Rb3CuTe2 [R-3c] by r2SCAN+rVV10 -> volume of the conventional unit cell (hexagonal axes, 36 atoms) 1597 Å³, volume per atom 44.36 Å³
SiSSe [P1] by MACE-MPA-0 (machine-learned potential) -> volume of the conventional unit cell (Z = 4) 305.2 Å³
Hf3ZnN [Pm-3m] by MACE-MPA-0 (machine-learned potential) -> volume of the conventional unit cell (5 atoms) 83.19 Å³, volume per atom 16.64 Å³
Cu2SiSe3 [Cmc21] by hybrid DFT (HSE06) -> volume of the conventional unit cell (24 atoms) 505.9 Å³